Calculated properties

| compound | space group | system | method | p-type Seebeck coefficient S (10¹⁹ cm⁻³, 600 K, AMSET) [μV K⁻¹] | (S²σ)_max for hole doping (AMSET, T = 600 K) [μW/(cm K²)] | (S²σ)_max for hole doping along the highest-PF axis (AMSET, T = 600 K) [μW/(cm K²)] | thermoelectric power factor (PF) anisotropy ratio, best/worst axis, with hole doping optimized for the best axis (AMSET, T = 600 K) | p-type zT_max at 600 K for an assumed κ$_{lat}$ |
|---|---|---|---|---|---|---|---|---|
| hexagonal cadmium bromide (CdBr) | P6$_3$/mmc, #194 | temperature: 600, bands: hse06, carriers: holes, doping: 19 | AMSET without the carriers' screening of phonons (r²SCAN's bands fitted to HSE06's, with spin-orbit coupling) | 504 | 3.2 | 3.6 | 1.5 | 0.18 |